[r²SCAN] intermetallic TaPt6Cu [P4/mmm]: electrons per atom (filled shells, Ta 5d) = 3.8, band centre from the Fermi level (filled shells, Ta 5d) = -4.06 eV, electrons per atom (filled shells, Pt 5d) = 8.9, band centre from the Fermi level (filled shells, Pt 5d) = -3.67 eV, electrons per atom (filled shells, Cu 3d) = 9.8, band centre from the Fermi level (filled shells, Cu 3d) = -1.99 eV
[r²SCAN] intermetallic Sc5Ga2Al [I4/mcm]: electrons per atom (filled shells, Al 3p) = 2.9, band centre from the Fermi level (filled shells, Al 3p) = -1.63 eV